DFT results

compound  space group  theory  result
AsS2  P21  r²SCAN+rVV10 with HSE06 band edges  p-type Fermi-level pinning energy relative to the valence band maximum -0.10 eV
Ca4SrP8  C2/m, no. 12  r²SCAN with HSE06 band edges  p-type Fermi-level pinning energy relative to the valence band maximum -0.18 eV; n-type doping limit below the CBM -0.14 eV